## SrCo₄Al₈ (space group No. 139)
r2SCAN results
plasma frequency: 3.61 eV
rms Fermi velocity ⟨v_F²⟩^(1/2): 4.18 ×10⁵ m/s
resistivity–mean free path product (ρλ): 18.5 ×10⁻¹⁶ Ω m²
ħω_p,min: 3.39 eV
highest plasma frequency ωp in any direction: 3.72 eV
product of resistivity and electron mean free path along the most favourable axis: 18.4 ×10⁻¹⁶ Ω m²